{"formula": "TlAsS2", "sg": "P21/c", "xc": "vdW-DF2", "volume of the conventional unit cell (32 atoms) [Å³]": 983.7}
{"formula": "GaAlAs2", "sg": "R-3m", "xc": "PBEsol", "conventional cell volume (hexagonal axes, 12 atoms) [Å³]": 221.5, "volume per atom [Å³]": 18.46}
{"formula": "HfPtSi", "sg": "F-43m, #216", "xc": "PET-MAD-S 1.6 (machine-learned potential)", "volume of the unit cell [Å³]": 223.1, "number of formula units Z": 4}
{"formula": "Bi3ThO4F5", "sg": "P4/n", "xc": "r2SCAN", "cell volume (26 atoms) [Å³]": 372.3}